Calculated properties

According to r2SCAN+rVV10, orthorhombic Fe₂Ga₃Mn₃Ni₃Ru (space group Imm2, orthorhombic) has a magnetic moment of 1.03 μB/atom.
At the HSE06 level, tetragonal Ag₂BeGeSe₄ (space group I4̄, tetragonal) shows a calculated VBM–CBM gap of 1.69 eV.
According to r2SCAN+rVV10 with HSE06 band edges, a SiS₂ (010) [Ibam]/BaZnF₄ (010) [Cmc2₁] heterostructure has a VBO (SiS₂ − BaZnF₄) of 2.06 eV and a CBO (SiS₂ − BaZnF₄) of -1.23 eV.
According to r²SCAN, an amorphous SiO₂/HfO₂ stack with a layer of cesium oxide (remark: a learned potential made the glass) has an increase in total thickness (Δd) of 3.97 angstrom and a per-cation energy referenced to the corresponding crystalline oxide of -1.59 eV.